Simulation summary

crystal	space group	theory	result
Ga24Al7SbN32	P1	r2SCANh	unit cell volume (64 atoms) 720.0 Å³
Ga$_{7}$P$_{5}$As$_{2}$	R3m	GGA-PBEsol	unit-cell volume (hexagonal axes, 42 atoms) 874.1 Å³
ZrTiV3Ir	R3m	r²SCAN	volume of the conventional unit cell (hexagonal axes) 282.6 Å³; number of formula units Z 3
LiAg2Cl3	Fmmm	MACE-MPA-0+D3(BJ) (machine-learned potential)	unit cell volume 477.5 Å³; number of atoms in the cell 24
In$_{3}$Cu$_{2}$Y$_{3}$	P$\bar{6}$2m	r²SCAN	volume of the conventional unit cell 183.0 Å³; number of formula units Z 1
Mg2ZnIn	Cmmm	PET-OMat-S (machine-learned potential)	volume of the unit cell 167.8 Å³; number of atoms in the cell 8; volume per atom 20.97 Å³
safflorite (cobalt diarsenide)	Pnnm	r²SCAN	cell volume V 92.10 Å³; number of formula units Z 2
Ga$_{2}$AlAg$_{3}$Au$_{3}$Y$_{3}$	Imm2	PET-OMat-S (machine-learned potential)	unit cell volume 477.1 Å³; number of formula units Z 2
AlRu$_{2}$Mo	Fm$\bar{3}$m	GGA-PBEsol	unit cell volume 222.0 Å³; number of formula units Z 4
wurtzite-stannite SnHgAg$_{2}$S$_{4}$	-	r2SCAN+rVV10	volume of the conventional unit cell 388.8 Å³; number of atoms in the cell 16
SnZnPb$_{2}$Te$_{4}$	R$\bar{3}$m	LDA	cell volume (hexagonal axes) 702.8 Å³; number of formula units Z 3
CdHg2S2Se	Cmc21	GGA-PBEsol	volume of the unit cell 632.5 Å³; number of atoms in the cell 24
PdSc	Pm$\bar{3}$m	r2SCAN+D4	volume of the conventional unit cell 35.44 Å³; number of atoms in the cell 2; volume per atom 17.72 Å³
IrGe$_{4}$	P3$_{1}$21	r²SCAN	unit cell volume 262.7 Å³; number of formula units Z 3; volume per atom 17.51 Å³
Al2O3	Amm2	r²SCAN	conventional cell volume (Z = 2) 123.7 Å³; volume per atom 12.37 Å³
In$_{4}$Sr$_{3}$O$_{9}$	R32	SevenNet-l3i5 (machine-learned potential)	cell volume V (hexagonal axes, 48 atoms) 731.1 Å³
dinickel germanide (Ni$_{2}$Ge)	P6$_{3}$/mmc	LDA	unit cell volume (6 atoms) 66.21 Å³
SrY4Ge3Si2O17	P21/m	HSE	conventional cell volume (54 atoms) 745.7 Å³
V5ReFe4	P4/mmm	SevenNet-l3i5 (machine-learned potential)	unit-cell volume 123.9 Å³; number of formula units Z 1
MgTlO6Br	P-31c	r²SCAN	unit cell volume (Z = 2) 207.1 Å³
SiS2	P42/nmc	r2SCAN+rVV10	unit cell volume (Z = 2) 125.2 Å³
LaTaO$_{6}$Te	P$\bar{1}$	r²SCAN	cell volume 520.9 Å³; number of formula units Z 4
GaGeO$_{3}$	P2$_{1}$/c	HSE	volume of the unit cell 474.8 Å³; number of formula units Z 8; volume per atom 11.87 Å³
ZnPt$_{2}$Ti	P4/mmm	r²SCAN	cell volume (4 atoms) 59.64 Å³
CsRbPdSe2	Imm2	r²SCAN	cell volume 312.9 Å³; number of formula units Z 2
SnZn$_{2}$N$_{3}$	Cmc2$_{1}$	r2SCAN+rVV10	unit cell volume (24 atoms) 306.0 Å³; volume per atom 12.75 Å³
hexagonal diamond elemental silicon	P6$_{3}$/mmc	revPBE	unit cell volume (4 atoms) 83.47 Å³
sodium indate (NaInO$_{2}$)	R$\bar{3}$m	LDA	volume of the unit cell (hexagonal axes, Z = 3) 143.5 Å³
ordered Hf$_{0.25}$Ti$_{0.75}$O$_{2}$	C222	r²SCAN	unit cell volume 289.2 Å³; number of atoms in the cell 24
Mo$_{3}$B	Cmcm	GGA-PBEsol	cell volume V 207.0 Å³; number of atoms in the cell 16
zinc-blende ZnS	F$\bar{4}$3m	GGA-PBEsol	volume of the unit cell (8 atoms) 153.2 Å³
tin triphosphide (SnP$_{3}$)	R$\bar{3}$m	WC	volume of the conventional unit cell (hexagonal axes) 491.0 Å³; number of atoms in the cell 24; volume per atom 20.46 Å³